BEEF-vdW gives a neutral selenium-site vacancy (site 1 of 8) in ordered Hf₀.₅Zr₀.₂₅Ti₀.₂₅Se₂ in P3m1, #156 (vs. pure elements, 36 atoms/cell) (remark: doubtful: it includes the strain energy of another functional's geometry) a formation enthalpy of 3.4 eV.

r²SCAN predicts that a neutral manganese-site vacancy in Ni₅Mn₃ in Cmmm, #65 (lattice site 2a (0 0 0), μ_Mn at the Mn-rich limit) has a formation enthalpy of 2.2 eV.

r²SCAN predicts that a neutral silver-site vacancy in silver antimonate in Fd3̄m, #227 (Ag-rich regime) (remark: Another defect let the crystal relax to a form that is 4 meV per atom lower, so the crystal is unstable at 0 K, and these numbers are for the undistorted form) has a formation enthalpy of 1.5 eV.

r²SCAN predicts that a neutral ruthenium-site vacancy in AgRuLa₂N in P4/mmm, #123 (Ru-rich regime) has a formation enthalpy of 2.1 eV.

r²SCAN gives a neutral native scandium interstitial in NiSc₇Cl₁₂ in R3̄, #148 (vs. pure elements, 40 atoms/cell) a formation enthalpy of 1.3 eV.

SevenNet-l3i5 (machine-learned potential) predicts that neutral antisite selenium on the sulfur sublattice (site 1 of 2) in ordered CdS₀.₂₅Se₀.₇₅ in Pm, #6 (vs. pure elements, 32 atoms/cell) has a formation enthalpy of 0.0 eV.

r²SCAN predicts that a neutral lanthanum-site vacancy in IrLaSi₃ in I4mm, #107 (La-rich regime) has a formation enthalpy of 4.6 eV.

LAK gives a neutral native platinum interstitial in Pt₂B in Fddd, #70 (24-atom host supercell, B-rich regime) (remark: doubtful: it includes the strain energy of another functional's geometry) a formation enthalpy of 3.5 eV.

r2SCAN+rVV10 gives a neutral sulfur-site vacancy in Mo₃CaS₄ in P1̄, #2 (S-rich regime) a formation enthalpy of 3.7 eV.

r²SCAN predicts that a neutral oxygen-site vacancy (4-fold site) in FeB₂O₄ in C2/c, #15 (vs. pure elements, 28 atoms/cell) (remark: not the ground state) has a formation enthalpy of 6.1 eV.

GGA-PBEsol predicts that a neutral Sr vacancy (next to 3 Ba and 5 Sr) in Ba2Sr7 in P-3m1 (36-atom cell, Ba-rich) has a formation enthalpy of 1.0 eV.

HSE gives neutral antisite silver on the indium sublattice in InAgNi₄ in F4̄3m, #216 (vs. pure elements, 24 atoms/cell) (remark: doubtful: it includes the strain energy of another functional's geometry) a formation enthalpy of -0.8 eV.